| crystal | symmetry | functional | result |
|---|---|---|---|
| Cu1 Mo1 S2 | Pc | r²SCAN | unit-cell volume 132.6 Å³; number of formula units Z 2; volume per atom 16.58 Å³ |
| Co1 F8 Li5 | Cmmm | r²SCAN+U | unit-cell volume (Z = 2) 264.6 Å³ |
| PtTe | R3m | r²SCAN+rVV10 | unit-cell volume (hexagonal axes) 400.7 Å³; number of formula units Z 9 |
| Co2 In1 Ti2 | P4/mbm | GGA-PBEsol | unit-cell volume (Z = 2) 141.1 Å³ |
| Na2IrO3 | C2/m | optB88-vdW | unit-cell volume (Z = 4) 274.8 Å³; volume per atom 11.45 Å³ |
| Hf1 Mo2 Si2 Zr1 | Cm | r²SCAN+SOC | unit-cell volume 197.7 Å³; number of formula units Z 2 |
| BaI2 | P-62m | PBEsol+D3(BJ) | unit-cell volume (9 atoms) 344.8 Å³; volume per atom 38.32 Å³ |
| Mo1 N2 Zr1 | Pnnm | GGA-PBEsol | unit-cell volume (Z = 2) 87.18 Å³; volume per atom 10.90 Å³ |
| Cu2 Sc1 Y1 | Fm-3m | DFT-LDA | unit-cell volume (16 atoms) 281.8 Å³ |
| Cu1 La1 Pb1 S1 Se2 | Cmcm | r²SCAN+rVV10 | unit-cell volume 591.1 Å³; number of formula units Z 4 |
| Ag1 Au1 Te2 | P-3m1 | r²SCAN+rVV10 | unit-cell volume (4 atoms) 98.16 Å³ |
| Au1 Ni1 Sn1 | P-62m | HSE | unit-cell volume 150.3 Å³; number of formula units Z 3 |
| K2 La1 Lu1 Te4 | C2/m | GGA-PBE | unit-cell volume (Z = 2) 602.4 Å³ |
| B6 Ge1 Na1 | Cmce | r²SCAN | unit-cell volume (64 atoms) 613.1 Å³ |
| LiBi6Se8 | R-3 | GFN1-xTB (tight binding) | unit-cell volume (hexagonal axes) 1123 Å³; number of formula units Z 3 |
| Ca2 Pb1 Sn1 Te4 | P4/mmm | r²SCAN+rVV10 | unit-cell volume (8 atoms) 261.0 Å³; volume per atom 32.63 Å³ |